Simulation summary

hybrid DFT (HSE06) predicts that CoCuInBi [Pmn21] has a unit cell volume (Z = 2) of 140.8 Å³. SevenNet-l3i5 (machine-learned potential) predicts that tetragonal AgCuCdSiTe$_4$ [I-4, #82] has a cell volume of 487.0 Å³ and a number of atoms in the cell of 16. OFR2 gives Cu4AgIn [Cmmm] a unit cell volume (12 atoms) of 165.0 Å³. DFT-PBE gives Na2Li2Se3S [P3m1] a unit cell volume of 177.8 Å³ and a number of atoms in the cell of 8. vdW-DF predicts that tetragonal ordered Ta$_{0.5}$Nb$_{0.5}$Mn [P4/mmm, #123] has a unit cell volume of 59.23 Å³, a number of atoms in the cell of 4 and a volume per atom of 14.81 Å³. r2SCAN+U gives Mg4VO5 [I4/m] a volume of the unit cell of 189.8 Å³ and a number of atoms in the cell of 20. AM05 predicts that Hf4Ta3 [Imm2] has a volume of the conventional unit cell of 276.6 Å³, a number of formula units Z of 2 and a volume per atom of 19.76 Å³. PBEsol+D3(BJ) gives rhombohedral cadmium zinc sulfide (Cd$_2$Zn$_3$S$_5$) [R3m, #160] a conventional cell volume (hexagonal axes) of 634.9 Å³ and a number of formula units Z of 3. MACE-MPA-0 (machine-learned potential) gives TiNbCN [R3m] a conventional cell volume (hexagonal axes) of 125.3 Å³ and a number of atoms in the cell of 12. DFT-PBE gives cubic strontium zinc molybdenum oxide (Sr$_2$ZnMoO$_6$) [Fm-3m, #225] a volume of the conventional unit cell of 515.5 Å³ and a number of atoms in the cell of 40. rMS-RPBEl gives tetragonal K$_2$CdGeS$_4$ [I-4, #82] a unit cell volume (16 atoms) of 469.6 Å³. DFT (r2SCAN) predicts that tetragonal FeCuZn$_6$ intermetallic [P4/mmm, #123] (remark: not the ground state) has a volume of the conventional unit cell of 105.0 Å³ and a number of formula units Z of 1. DFT-PBEsol gives Ca4Pt [Pm-3m] a volume of the conventional unit cell (Z = 1) of 174.8 Å³. r2SCAN+rVV10 gives monoclinic cesium lanthanum yttrium chloride (Cs$_2$La$_3$YCl$_{14}$) [P2$_1$/m, #11] a volume of the conventional unit cell (40 atoms) of 1210 Å³. BEEF-vdW predicts that hexagonal titanium nitride (Ti$_3$N) [P6$_3$22, #182] has a unit cell volume of 111.3 Å³ and a number of atoms in the cell of 8. DFT (r2SCAN) gives trigonal radium magnesium fluoride (Ra$_2$MgF$_6$) [P-3m1, #164] a unit cell volume of 137.6 Å³, a number of formula units Z of 1 and a volume per atom of 15.29 Å³.